According to HSE03+SOC, Hf2CrIn (space group P4/mmm) (+2.4% uniaxial strain along [100]) has a calculated band gap of 0.00 eV.
At the r2SCAN meta-GGA level, ZrFeIr4Zn2 (space group P4/mmm) shows a shortest Fe–Ir bond length of 2.61 Å, a shortest Ir–Zn bond length of 2.61 Å and a shortest Zr–Ir bond length of 2.72 Å.
At the r2SCAN+rVV10 level, the 121Sb Mössbauer spectrum of Ra2ZnSb2 (space group Ibam) shows an antimony isomer shift referenced to InSb of 0.95 mm/s, a nuclear quadrupole coupling constant of antimony of 6.22 mm/s, a zz component of the Sb electric-field-gradient tensor in its principal axis system of -14.2 ×10²¹ V/m² and a Sb quadrupolar asymmetry parameter ηQ of 0.09.
According to HSE06 hybrid DFT, MgTiAgIn (space group P4mm) has a density of states within about 0.2 eV of the Fermi energy of 0.455 states/eV per atom and an average electron speed at the Fermi level of 5.768 10⁵ m/s.
According to r2SCAN+rVV10, Cs2VSe3 (space group Cmcm) has a saturation magnetisation μ_0M_s of 0.058 T.
According to r2SCAN+U, FeCmTeO6 (space group P-31c) has a cell volume per atom of 13.1 Å^3/atom.
According to r2SCAN+rVV10, the Li2O(111) (antifluorite type)/Pd(111) interface has an interlayer distance at the interface of 2.31 Å.
At the r2SCAN meta-GGA level, monoclinic silicon pyrophosphate (evaluated at temperature T = 600 K) shows a third- to second-order force ratio F3/F2 in percent at classical thermal displacements of 16, a percentage contribution of four-phonon processes to the scattering of heat-carrying phonons of 15 and a percentage of lattice thermal conductivity from wave-like tunnelling of 32.
According to r2SCAN+rVV10, amorphous Si85Y15 oxide (remark: a learned potential made the glass) has an electronic dielectric constant εel of 2.42 and a static relative permittivity of 5.84.
According to r2SCAN+rVV10, CsAlSe2 (space group C2/c) has a ρ of 3.97 g/cm^3, a decomposition energy (negative if stable) of -99 meV/atom and a cohesive energy of 3.87 eV/atom.
According to r2SCAN meta-GGA, MgIr2Al (space group P4/mmm) has a magnitude of e²qQ/h at the Al site of 2.25 MHz and a highest NQR transition frequency for Al of 0.676 MHz.
At the r2SCAN + spin-orbit coupling level, p-type carriers in LT-zirconium molybdate shows a S (600 K, doping 1e+18 cm⁻³) of 780 μV K⁻¹, a S (600 K, doping 1e+19 cm⁻³) of 582 μV K⁻¹, a S (600 K, doping 1e+20 cm⁻³) of 383 μV K⁻¹ and a S (600 K, doping 1e+21 cm⁻³) of 188 μV K⁻¹.
According to HSE06 hybrid DFT, MgZnSi2Sb4 (space group I-4) has a calculated lowest direct bandgap of 1.212 eV and a hole effective mass (harmonic mean over directions) of 0.165 mₑ.
According to r2SCAN meta-GGA, LaCeSi (space group I4/mmm) has a net spin moment of 0.44 μB/atom.
According to MACE-MPA-0 (machine-learned potential), W3Co3Al2 (space group R32) has a frequency of the lowest Γ-point optical mode (negative values denote imaginary frequencies) of -48.15 1/cm.
According to r2SCAN meta-GGA, Mg2Ge2PBi3 (space group C2) has a lattice constant a of 13.37 Å, a lattice parameter b of 6.518 Å, a unit cell dimension c of 6.270 Å, a ρ of 5.753 g/cm^3, an average distance from each atom to its closest neighbor of 2.552 Å and an interaxial angle β in the conventional cell of 115.8 °.
According to r2SCAN meta-GGA, the cubic SrNbO3 (210) surface (SrO termination above NbO2) has an E_vac − EF of 2.90 eV.
According to PET-OMat-S (machine-learned potential), FeCoB2 (space group Amm2) has a cell volume per atom of 7.9 Å^3/atom.
According to r2SCAN meta-GGA, Hf2ZrZn9 (space group R-3m) has an occupation n_5d per Hf atom of 3.7, a DOS-weighted average of E − EF over occupied Hf 5d states of -1.79 eV, an occupation n_4d per Zr atom of 3.7, a DOS-weighted average of E − EF over occupied Zr 4d states of -1.69 eV, an occupation n_3d per Zn atom of 9.9 and a DOS-weighted average of E − EF over occupied Zn 3d states of -7.61 eV.
At the r2SCAN meta-GGA level, melt-quenched amorphous Zr0.5Nb0.29Ta0.14Ni0.07 (remark: a learned potential made the glass) shows a mass density of 8.369 g/cm^3, a ⟨CN⟩ of 12.537, an avg. bond length of 3.083 Å and an E_form of 0.100 eV/atom.
At the r2SCAN with HSE06 band edges level, Sr vacancy in Sr2YTaO6 (space group P21/c) (in the growth that favours it most) shows a defect formation energy at mid-gap of 0.60 eV.
According to r2SCAN meta-GGA, YFe4Ge2 (space group Pnnm) (non-spin-polarized) has a ρ of 7.94 g/cm^3, a cohesive energy of 4.28 eV/atom and a N(EF) of 1.554 per eV per atom.
At the r2SCAN meta-GGA level, praseodymium orthotantalate (space group P2_1/c) shows a shortest Ta–O bond length of 1.91 Å and a shortest Pr–O bond length of 2.35 Å.
At the WC level, Sr2TeCl2 (space group P-3m1) shows a frequency of the lowest Γ-point optical mode (negative values denote imaginary frequencies) of 81.27 1/cm.